1. PdNiNbTa [P4mm]: r²SCAN energy above the hull (EAH) 60 meV/atom, energy of cohesion 6.04 eV per atom, N(EF) 0.53 per eV per atom, unrenormalized Sommerfeld coefficient γ0 5.04 mJ/(mol K²), mass density 11.82 g/cc, ΔEf with SOC -0.259 eV per atom
2. Sn₂CuCoZr₂ [P3m1]: r²SCAN energy above the hull (EAH) 0.0 meV/atom, energy of cohesion 4.89 eV per atom, N(EF) 0.08 per eV per atom, unrenormalized Sommerfeld coefficient γ0 1.08 mJ/(mol K²), mass density 8.04 g/cc, ΔEf with SOC -0.466 eV per atom
3. NaPtUSe3 [Cmcm]: r²SCAN energy above the hull (EAH) 87 meV/atom, energy of cohesion 4.47 eV per atom, N(EF) 0.43 per eV per atom, unrenormalized Sommerfeld coefficient γ0 6.12 mJ/(mol K²), mass density 7.92 g/cc, ΔEf with SOC -1.160 eV per atom
4. Ir₃Ba₂ [Cmce]: r²SCAN energy above the hull (EAH) 93 meV/atom, energy of cohesion 5.34 eV per atom, N(EF) 0.53 per eV per atom, unrenormalized Sommerfeld coefficient γ0 6.20 mJ/(mol K²), mass density 11.36 g/cc, ΔEf with SOC -0.253 eV per atom
5. Ga₂La₄N [I4/mmm]: r²SCAN energy above the hull (EAH) 81 meV/atom, energy of cohesion 4.54 eV per atom, N(EF) 0.60 per eV per atom, unrenormalized Sommerfeld coefficient γ0 9.94 mJ/(mol K²), mass density 5.97 g/cc
6. BiGaSc₄N [Cmcm]: r²SCAN energy above the hull (EAH) 93 meV/atom, energy of cohesion 4.79 eV per atom, N(EF) 0.55 per eV per atom, unrenormalized Sommerfeld coefficient γ0 9.10 mJ/(mol K²), mass density 5.63 g/cc, ΔEf with SOC -1.057 eV per atom
7. La₄SiPTe₂ [P2/m]: r2SCAN+rVV10 energy above the hull (EAH) 1 meV/atom, energy of cohesion 5.44 eV per atom, N(EF) 0.32 per eV per atom, unrenormalized Sommerfeld coefficient γ0 6.00 mJ/(mol K²), mass density 5.74 g/cc, ΔEf with SOC -1.648 eV per atom
8. GaTi₆Sb₂ [P-62m]: r²SCAN energy above the hull (EAH) 16 meV/atom, energy of cohesion 4.54 eV per atom, N(EF) 0.47 per eV per atom, unrenormalized Sommerfeld coefficient γ0 9.90 mJ/(mol K²), mass density 6.13 g/cc, ΔEf with SOC -0.532 eV per atom
9. Ni3Zn2In [P4/mmm]: r²SCAN energy above the hull (EAH) 64 meV/atom, energy of cohesion 3.40 eV per atom, N(EF) 0.55 per eV per atom, unrenormalized Sommerfeld coefficient γ0 7.74 mJ/(mol K²), mass density 9.15 g/cc
10. InAgScY [F-43m]: r²SCAN energy above the hull (EAH) 18 meV/atom, energy of cohesion 3.80 eV per atom, N(EF) 0.62 per eV per atom, unrenormalized Sommerfeld coefficient γ0 5.88 mJ/(mol K²), mass density 6.33 g/cc
11. ordered Ba₀.₅Sr₀.₅As [Cm]: r2SCAN+rVV10 energy above the hull (EAH) 88 meV/atom, energy of cohesion 3.79 eV per atom, N(EF) 0.02 per eV per atom, unrenormalized Sommerfeld coefficient γ0 0.10 mJ/(mol K²), mass density 5.04 g/cc
12. dinickel phosphide (Ni2P) [Fm-3m]: r²SCAN energy above the hull (EAH) 0.0 meV/atom, energy of cohesion 4.75 eV per atom, N(EF) 0.76 per eV per atom, unrenormalized Sommerfeld coefficient γ0 5.40 mJ/(mol K²), mass density 7.00 g/cc; vs observed: Ni2P (hexagonal, P-62m): density 7.33 g/cm³